DFT results

## GaAl2N3 (Cc), substitutional Si impurity at the Ga site (SiGa)
r²SCAN with HSE06 band edges results
charge-state transition level (1+/0) referenced to the VBM: 4.49 eV
donor ionization energy (1+/0): 0.07 eV

## 4H-carborundum (P6_3mc), O–F defect pair (O_C–F_i)
r2SCAN meta-GGA results
remark: at or just beyond a band edge in HSE06
acceptor ionization energy (0/1−): 2.70 eV

## Mg2ZnS3 (Cc), S vacancy, site 4a at 0.38 0.08 0.13
DD-RSH-CAM results
charge-state transition level (2+/0) referenced to the VBM: 2.83 eV
charge-state transition level (2+/0) under the CBM: 2.22 eV
acceptor ionization energy (0/1−): 4.48 eV
charge-state transition level (0/1−) under the CBM: 0.57 eV
charge-state transition level (1−/2−) referenced to the VBM: 4.72 eV
charge-state transition level (1−/2−) under the CBM: 0.33 eV

## Na2PdO2 (Immm), F on O's site
HSE06 hybrid DFT results
charge-state transition level (1+/0) referenced to the VBM: 1.66 eV
donor ionization energy (1+/0): 1.45 eV
acceptor ionization energy (0/1−): 2.31 eV
charge-state transition level (0/1−) under the CBM: 0.80 eV